Within r²SCAN, MnW23N48 (C222) (remark: the magnetic order is undecided) is found to have a net moment of 1.00 μB per formula unit.

tetragonal URu2Si2 (I4/mmm) was studied in BLYP (remark: in its own antiferromagnetic order), where its net moment equals 0.00 μB/formula unit.

Within BEEF-vdW, Co6PdNi (P3m1) (remark: another spin order may be lower) is found to have a total spin moment per formula unit of 10.94 μB.

KMgAlF6 (P4/nmm) was studied in r²SCAN, where its magnetic moment per formula unit equals 0.00 μB.

Within PBEsol, monoclinic MoMnBr5 (C2/c) (remark: another spin order may be lower) is found to have a magnetic moment of 2.00 μB per formula unit.

Within r²SCAN, monoclinic KCuPdS3 (C2/m) is found to have a total magnetic moment of 0.00 μB/formula unit.

Within r²SCAN, tetragonal ScIrH (P4/mmm) is found to have a total spin moment per formula unit of 0.00 μB.

monoclinic BaPbSi2O6 (P2_1) was studied in r2SCAN+rVV10, where its total spin moment equals 0.00 μB per formula unit.